Calculated properties

compound & symmetry & method & result \\
\hline
CdHg$_{2}$Se$_{2}$S & Cmc2$_{1}$ & r2SCAN+rVV10 & shortest Cd–S distance 2.53 angstrom; shortest Hg–S distance 2.56 angstrom; shortest Cd–Se distance 2.64 angstrom \\
Zr$_{3}$MnCs$_{2}$O$_{8}$ & R3m & r2SCAN+U & shortest Zr–O distance 2.09 angstrom; shortest Mn–O distance 2.13 angstrom; shortest Cs–O distance 2.93 angstrom \\
Mo$_{2}$LaCaO$_{8}$ & I-4 & r2SCAN+U & shortest Mo–O distance 1.78 angstrom; shortest La–O distance 2.44 angstrom; shortest Ca–O distance 2.48 angstrom \\
In$_{3}$IrLa$_{6}$ & Pnnm & r2SCAN & shortest La–Ir distance 2.78 angstrom; shortest La–In distance 3.13 angstrom \\
AuPtScY & F-43m & r2SCAN & shortest Sc–Pt distance 2.98 angstrom; shortest Y–Au distance 2.98 angstrom; shortest Y–Pt distance 2.98 angstrom \\
Cr$_{3}$WV & Cmcm & r2SCAN & Cr–Cr nearest-neighbor distance 2.54 angstrom; shortest W–Cr distance 2.56 angstrom; shortest V–Cr distance 2.57 angstrom \\
Bi$_{2}$PdZr$_{6}$ & P-62m & r2SCAN & shortest Zr–Pd distance 2.71 angstrom; shortest Zr–Bi distance 3.06 angstrom \\
C$_{8}$H$_{10}$O$_{5}$ & P2$_{1}$ & r2SCAN+rVV10 & shortest H–O distance 0.98 angstrom; shortest C–H distance 1.08 angstrom; shortest C–O distance 1.21 angstrom; C–C nearest-neighbor distance 1.34 angstrom \\
Sr$_{4}$SbSe$_{2}$Cl & I4/mmm & r2SCAN+rVV10 & shortest Sr–Cl distance 3.17 angstrom; shortest Sr–Sb distance 3.17 angstrom; shortest Sr–Se distance 3.17 angstrom \\
La3Zn8Al3 & Immm & r2SCAN & shortest Zn–Al distance 2.57 angstrom; Zn–Zn nearest-neighbor distance 2.59 angstrom; shortest La–Zn distance 3.17 angstrom \\
InPt$_{2}$Ge & Pbcm & r2SCAN & shortest Pt–Ge distance 2.52 angstrom; shortest Pt–In distance 2.78 angstrom \\
Zr4MnPd & P4/mcc & r2SCAN & Mn–Mn nearest-neighbor distance 2.68 angstrom; Pd–Pd nearest-neighbor distance 2.68 angstrom; shortest Zr–Mn distance 2.83 angstrom \\
NiAl12 & Im-3 & r2SCAN & shortest Ni–Al distance 2.68 angstrom \\
CeCl₂F₂ & Cmmm & r2SCAN+rVV10 & shortest Ce–F distance 2.27 angstrom; shortest Ce–Cl distance 2.77 angstrom \\
S2Br2 & Aea2 & r2SCAN+rVV10 & S–S nearest-neighbor distance 1.93 angstrom; shortest S–Br distance 2.29 angstrom \\
Pt$_{8}$LaBaB$_{2}$ & P6/mmm & r2SCAN & shortest Pt–B distance 2.20 angstrom; Pt–Pt nearest-neighbor distance 2.79 angstrom; shortest La–Pt distance 3.17 angstrom; shortest Ba–Pt distance 3.22 angstrom \\
SnRhSr$_{4}$ & C2/c & r2SCAN & shortest Sr–Rh distance 3.11 angstrom; shortest Sr–Sn distance 3.42 angstrom \\
C$_{13}$H$_{10}$BrNO$_{2}$ & P-1 & r2SCAN+rVV10 & shortest H–O distance 0.97 angstrom; shortest C–H distance 1.08 angstrom; shortest C–N distance 1.29 angstrom; shortest C–O distance 1.34 angstrom; C–C nearest-neighbor distance 1.38 angstrom; shortest C–Br distance 1.90 angstrom \\
InRb$_{6}$P$_{3}$ & P1 & r2SCAN+rVV10 & shortest In–P distance 2.53 angstrom; shortest Rb–P distance 3.29 angstrom; Rb–Rb nearest-neighbor distance 3.33 angstrom \\
RhCrSe$_{4}$ & C2/m & r2SCAN+rVV10 & shortest Rh–Se distance 2.48 angstrom; shortest Cr–Se distance 2.49 angstrom \\
ZnNi$_{3}$Si$_{2}$ & P6/mmm & r2SCAN & shortest Ni–Si distance 2.33 angstrom; shortest Ni–Zn distance 2.46 angstrom \\
GaZn$_{6}$Mg$_{12}$ & R-3 & r2SCAN & shortest Mg–Zn distance 2.88 angstrom; shortest Mg–Ga distance 3.02 angstrom \\
Er₇FeI₁₂ (erbium iron iodide) & R-3 & r2SCAN+rVV10 & shortest Er–Fe distance 2.55 angstrom; shortest Er–I distance 2.99 angstrom \\
Ti$_{2}$ZrPb$_{3}$O$_{9}$ & Cm & r2SCAN & shortest Ti–O distance 1.77 angstrom; shortest Zr–O distance 1.94 angstrom; shortest Pb–O distance 2.44 angstrom \\